Computed values

Within r2SCAN+rVV10, phosphorus replacing sulfur (P_S) in orthorhombic LuInS₃ [Cmc2₁] is found to have a defect luminescence FWHM at 300 K of 0.40 eV and a Huang-Rhys factor of the defect of 20.3.